Simulation summary

Compound & Space group & Functional & Result \\
\hline
Hf & R$\bar{3}$m & PBEsol & unit cell volume (hexagonal axes) 194.2 Å³; number of atoms in the cell 9 \\
wurtzite ZnS & P6$_3$mc & PBEsol & volume of the conventional unit cell 77.00 Å³; number of formula units Z 2 \\